L12 VCo₃, titanium incorporated on the vanadium sublattice (Ti_V), 1 in 8 by PBEsol => density of states within about 0.4 eV of the Fermi level 1.045 states/eV per atom
TlSnVF₆ (P1, No. 1) by r2SCAN+U => nearest neighbours (V–F) 1.85 Å, nearest neighbours (Sn–F) 2.19 Å, nearest neighbours (Tl–F) 2.68 Å
YV₆Ge₆ (P6/mmm, No. 191) by r2SCAN => formation energy -0.47 eV/atom
Ti6CN (P-31c) by r2SCAN => bulk modulus 159 GPa